{"formula": "CoMn2O4", "sg": "I41/a", "xc": "r2SCAN+rVV10", "ρ_calc [g/cc]": 5.28, "ΔE vs. competing phases [meV/atom]": 13, "cohesive energy per atom [eV/atom]": 5.21}
{"formula": "Rb2PdICl5", "sg": "I4mm", "xc": "r2SCAN+rVV10", "ρ_calc [g/cc]": 3.81, "ΔE vs. competing phases [meV/atom]": 28, "cohesive energy per atom [eV/atom]": 2.94}
{"formula": "LaClF2", "sg": "Cmcm", "xc": "DFT-r2SCAN", "ρ_calc [g/cc]": 4.70, "ΔE vs. competing phases [meV/atom]": 5}
{"formula": "yttrium monotelluride (YTe)", "sg": "P6_3/mmc", "xc": "DFT-r2SCAN", "ρ_calc [g/cc]": 6.05, "ΔE vs. competing phases [meV/atom]": 16, "cohesive energy per atom [eV/atom]": 4.73, "DOS at the Fermi level [per eV per atom]": 0.62}
{"formula": "Th2N2S", "sg": "P-3m1", "xc": "DFT-r2SCAN", "ρ_calc [g/cc]": 8.96, "ΔE vs. competing phases [meV/atom]": -294, "cohesive energy per atom [eV/atom]": 7.16, "measured": "density = 9.04 g/cm³ (Ce2O2S type, X-ray density, X-ray diffraction)"}
{"formula": "Ag2SnBr6", "sg": "R-3", "xc": "r2SCAN+rVV10", "ρ_calc [g/cc]": 5.31, "cohesive energy per atom [eV/atom]": 2.68}
{"formula": "Cu2TiGa", "sg": "Fm-3m", "xc": "r2SCAN+rVV10", "ρ_calc [g/cc]": 7.75, "ΔE vs. competing phases [meV/atom]": 16, "cohesive energy per atom [eV/atom]": 4.33, "DOS at the Fermi level [per eV per atom]": 0.39}
{"formula": "B2 YIr", "xc": "DFT-r2SCAN", "ρ_calc [g/cc]": 11.70, "ΔE vs. competing phases [meV/atom]": -5, "DOS at the Fermi level [per eV per atom]": 0.24}
{"formula": "RbMn4P3", "sg": "P4/mmm", "xc": "r2SCAN+rVV10", "ρ_calc [g/cc]": 4.11, "cohesive energy per atom [eV/atom]": 3.80}
{"formula": "K3TbAs2", "sg": "P-3m1", "xc": "r2SCAN+rVV10", "ρ_calc [g/cc]": 2.73, "DOS at the Fermi level [per eV per atom]": 0.552}
{"formula": "Cs2Al[B(OH)4](OH)4", "sg": "P4_2/n", "xc": "DFT-r2SCAN", "ρ_calc [g/cc]": 3.06, "ΔE vs. competing phases [meV/atom]": 14, "cohesive energy per atom [eV/atom]": 4.32}
{"formula": "K2ReI6", "sg": "Fm-3m", "xc": "r2SCAN+rVV10", "ρ_calc [g/cc]": 4.86, "cohesive energy per atom [eV/atom]": 2.84}
{"formula": "Cs2LiCr3F10", "sg": "C2/m", "xc": "r2SCAN+U", "ρ_calc [g/cc]": 4.11, "ΔE vs. competing phases [meV/atom]": 43}
{"formula": "K3VSe4", "sg": "I-43m", "xc": "DFT-r2SCAN", "ρ_calc [g/cc]": 3.21, "cohesive energy per atom [eV/atom]": 3.39}
{"formula": "2H-tantalum disulfide", "sg": "P6_3/mmc", "xc": "r2SCAN+rVV10", "ρ_calc [g/cc]": 6.96, "DOS at the Fermi level [per eV per atom]": 0.564, "measured": "density = 6.86 g/cm³ (hexagonal)"}
{"formula": "ErAg2In", "sg": "Fm-3m", "xc": "DFT-r2SCAN", "ρ_calc [g/cc]": 10.08, "ΔE vs. competing phases [meV/atom]": -30, "DOS at the Fermi level [per eV per atom]": 0.33}
{"formula": "Zr6Os7Si5", "sg": "Imm2", "xc": "DFT-PBE", "ρ_calc [g/cc]": 11.40, "ΔE vs. competing phases [meV/atom]": 29, "cohesive energy per atom [eV/atom]": 7.35, "DOS at the Fermi level [per eV per atom]": 0.64}
{"formula": "SrMnGeO5", "sg": "C2/c", "xc": "r2SCAN+U", "ρ_calc [g/cc]": 5.07, "ΔE vs. competing phases [meV/atom]": 12}
{"formula": "Ti3P", "sg": "I-4", "xc": "DFT-r2SCAN", "ρ_calc [g/cc]": 4.72, "cohesive energy per atom [eV/atom]": 5.26, "DOS at the Fermi level [per eV per atom]": 0.619, "measured": "Ti3P (P42/n): density = 4.64 g/cm³ (X-ray)"}
{"formula": "Eu2TeF2", "sg": "I4/mmm", "xc": "BEEF-vdW", "ρ_calc [g/cc]": 6.63}
{"formula": "RhCuZn2", "sg": "Fm-3m", "xc": "DFT-r2SCAN", "ρ_calc [g/cc]": 9.56, "cohesive energy per atom [eV/atom]": 3.38, "DOS at the Fermi level [per eV per atom]": 0.39}
{"formula": "Sm2ZnGe2", "sg": "P4/mbm", "xc": "DFT-r2SCAN", "ρ_calc [g/cc]": 7.60, "ΔE vs. competing phases [meV/atom]": 87, "DOS at the Fermi level [per eV per atom]": 0.32}
{"formula": "NiRhAs", "sg": "P4/nmm", "xc": "DFT-r2SCAN", "ρ_calc [g/cc]": 10.01, "ΔE vs. competing phases [meV/atom]": -42, "cohesive energy per atom [eV/atom]": 4.75, "DOS at the Fermi level [per eV per atom]": 0.14, "measured": "density = 10.09 g/cm³ (zaccariniite, Cu2Sb type, synthetic, directly measured)"}
{"formula": "Hf3CN2", "sg": "P-3m1", "xc": "DFT-r2SCAN", "ρ_calc [g/cc]": 13.36, "ΔE vs. competing phases [meV/atom]": 17, "cohesive energy per atom [eV/atom]": 7.71, "DOS at the Fermi level [per eV per atom]": 0.26}